Calculated properties

PET-OMat-S (machine-learned potential) predicts that Ta3W2Ti (P4/mmm) has a cell volume V of 103.8 Å³ and a number of formula units Z of 1.

GFN1-xTB (tight binding) gives Mo2PtWS8 (P-6m2) (remark: doubtful: it relaxed to a cell whose proportions differ from the given one's by over 8%) a cell volume V (12 atoms) of 206.0 Å³.

AM05 predicts that AlZn2Au4 (I4/mmm) (remark: doubtful: it relaxed to a cell whose proportions differ from the given one's by over 8%) has a cell volume V of 231.1 Å³ and a number of atoms in the cell of 14.

PET-OMAD-S (machine-learned potential) predicts that AgAu (P-6m2) has a cell volume V of 41.48 Å³ and a number of atoms in the cell of 2.

DFT-HSE06 gives GdTeCl (P4/nmm) a cell volume V (6 atoms) of 155.6 Å³.

DFT-r2SCAN gives WHf4 (I4/m) a cell volume V of 209.4 Å³ and a number of atoms in the cell of 10.

DFT-PBEsol predicts that GaInSe2 (Cm) has a cell volume V of 410.9 Å³ and a number of formula units Z of 4.

DFT-PBEsol gives Ag3CaB (P-6m2) a cell volume V of 88.94 Å³, a number of atoms in the cell of 5 and a volume per atom of 17.79 Å³.

PET-OMAD-S (machine-learned potential) predicts that cubic K3Sb (Fm-3m) has a cell volume V (Z = 4) of 588.8 Å³.

DFT-PBEsol predicts that ReScCa2O6 (Fm-3m) has a cell volume V (Z = 4) of 490.5 Å³ and a volume per atom of 12.26 Å³.

DFT-r2SCAN predicts that NiAs-type SnIr has a cell volume V (Z = 2) of 77.96 Å³.

DFT-PBE predicts that HfTaMoC3 (C2/c) has a cell volume V of 272.3 Å³ and a number of formula units Z of 4.

PET-OMat-S (machine-learned potential) predicts that La2CdP2Te (P-6m2) has a cell volume V (6 atoms) of 208.7 Å³.

DFT-PBEsol predicts that Pd2Ni2Fe7Mn3 (P4mm) (remark: doubtful) has a cell volume V of 158.1 Å³ and a number of formula units Z of 1.

DFT-PBE gives Ti3Sc2B4N3 (P-3m1) a cell volume V (12 atoms) of 115.7 Å³ and a volume per atom of 9.640 Å³.

DFT-PBEsol gives CaC2-type SrC2 a cell volume V (Z = 2) of 111.1 Å³ and a volume per atom of 18.52 Å³.